Computed values

We ran LDA (VWN) on ScCu3AuSn (R3m) (remark: doubtful: it includes the strain energy of another functional's geometry) and found that its energy of mixing from ScCu4Sn and ScAu4Sn in the F-43m structure is -30.02 meV/atom.